Q: What does r²SCAN+rVV10 give for Rb3Np2ZrSe6 (C2/m)?
A: The formation energy is -1.7 eV/atom.

Q: What does DFT (PBEsol) give for Sr2NiSi3 (Pmm2, no. 25)?
A: The formation energy is -0.5 eV/atom.